Computed values

compound & symmetry & theory & remark & E_form [eV atom⁻¹] & measured \\
\hline
half-Heusler GaPtTa & - & PET-OMat-S (machine-learned potential) & - & -0.58 & - \\
CaNi5Si2 & Immm & r²SCAN & - & -0.46 & - \\
CaGa2SiO6 & C2/c & r²SCAN & - & -2.62 & - \\
triclinic C14H11CrNO2 & P-1, No. 2 & r²SCAN+rVV10 & - & -0.12 & - \\
trigonal TiNb2Ca3O9 & P-3m1, No. 164 & r²SCAN & - & -3.12 & - \\
tetragonal SnZnAg2S4 & I-42m, No. 121 & PET-MAD-S 1.6 (machine-learned potential) & - & -0.51 & - \\
tetragonal Co3MgSc4 & P4/mmm, No. 123 & r²SCAN & - & -0.27 & - \\
tetragonal Ni2PdRhGe2 & P4mm, No. 99 & PBEsol & - & -0.49 & - \\
orthorhombic AgSrPO4 & Cmcm, No. 63 & MACE-MPA-0 (machine-learned potential) & - & -2.32 & - \\
triclinic AgK2ClF6 & P-1, No. 2 & r²SCAN & - & -1.86 & - \\
orthorhombic Ga2Sr2O5 & Pbca, No. 61 & HSE06 & - & -2.44 & - \\
monoclinic Nb4HfSi2Sb & C2/m, No. 12 & r²SCAN & - & -0.61 & - \\
cubic SnSe2 & Pa-3, No. 205 & SevenNet-l3i5 (machine-learned potential) & doubtful: it includes the strain energy of another functional's geometry & -0.20 & SnSe2 (P-3m1): formation enthalpy -124.7 kJ/mol (298 K) \\
monoclinic GeSe2O6 & P21/c, No. 14 & r²SCAN & - & -1.12 & - \\
Rh3Co13 & Cmm2 & r²SCAN & doubtful: it includes the strain energy of another functional's geometry & 0.02 & - \\
orthorhombic AlCo3Fe2 & Cmmm, No. 65 & r²SCAN & - & -0.32 & - \\
PbEu(OH)2Br2 & Cm & r²SCAN & - & -1.67 & - \\
monoclinic Nb3Sr2O8 & C2/m, No. 12 & r²SCAN & - & -2.99 & - \\
monoclinic VTi2O4 & C2/m, No. 12 & r²SCAN+U & - & -2.84 & - \\
cubic CuBC4N4 & P-43m, No. 215 & r²SCAN & - & 0.21 & - \\
cubic IrMoTaSc & F-43m, No. 216 & HSE06 & - & -0.53 & - \\
YTiMoIr2 & I-4m2 & LAK & doubtful: it includes the strain energy of another functional's geometry & -0.74 & - \\
paraelectric SbSI & - & vdW-DF2 & - & -0.35 & SbSI (phase not stated): formation enthalpy -25.4 kcal/mol (vapour pressure measurement) \\
trigonal AuPt & P-3m1, No. 164 & HSE06 & - & 0.05 & - \\